First-principles data

r²SCAN+rVV10 gives Sn4AsTe2S (P2/m, monoclinic) an elastic constant (C11) of 87.9 GPa, an elastic constant (C12) of 36.4 GPa, an elastic constant (C13) of 43.1 GPa, an elastic constant (C22) of 89.7 GPa, an elastic constant (C23) of 45.8 GPa and an elastic constant (C33) of 79.8 GPa.